First-principles data

compound; space group; system; method; remark; formation energy [eV per atom]
Ti3Co2Au; P4/mmm; -; r2SCAN; -; -0.4
potassium rhenium hydride K2ReH9; P-62m, #189; -; HSE06, corrected for spin-orbit coupling; -; -0.3
strontium nickel germanide SrNiGe; P4/nmm, #129; -; PBEsol; -; -0.5
InGa5P2Bi4; P3m1; -; N12; -; 0.1
niobium vanadium selenide NbVSe5; P21/m, #11; -; r2SCAN+rVV10; -; -0.8
yttrium cobalt aluminum germanide Y2Co4AlGe3; P-4m2, #115; -; r2SCAN; -; -0.5
Hf-Mn compound Hf4Mn; I4/m, #87; -; LDA; doubtful: it includes the strain energy of another functional's geometry; 0.0
Rb-Th-Au compound Rb2ThAu6; P1, #1; spin polarisation off; r2SCAN+rVV10; -; -0.3
Sc5AsS4; Immm; -; r2SCAN+rVV10; -; -2.0
potassium vanadium oxide KV4O10; Cmcm, #63; -; r2SCAN; -; -2.6
zinc germanide Zn3Ge2; R-3c, #167; -; r2SCAN; -; 0.2
SrPb4SeS4; Imm2, #44; -; PBEsol; -; -0.9
Na2CdZn3AlGaTe8; P1, #1; -; AM05; doubtful: it includes the strain energy of another functional's geometry; -0.5
In2Al3Sb5; C2; -; r2SCAN+rVV10; -; -0.2
spinel-type K2Cd(CN)4; -; -; PBEsol; -; 0.0
CSi5; C222, #21; -; PET-OMat-S (machine-learned potential); -; 0.2
VPtGa; P63/mmc; -; LDA; "not the ground state; doubtful"; -0.5
titanium tungsten carbide TiWC; P21/c, #14; -; r2SCAN; -; -0.5
dysprosium vanadium oxide Dy2V2O7; Fd-3m, #227; -; r2SCAN+U; -; -3.2
gallium aluminum germanide GaAl14Ge; Amm2, #38; -; r2SCAN; -; 0.1
CaHgZnSi2; I-4m2; -; mBEEF; -; -0.1
lanthanum ruthenium germanide La2RuGe; P21/m, #11; -; r2SCAN; -; -0.6
Y2MgZr; P4/mmm; -; r2SCAN; -; 0.0
platinum aluminum oxide Pt7Al3O6; P3m1, #156; -; r2SCAN; -; -1.6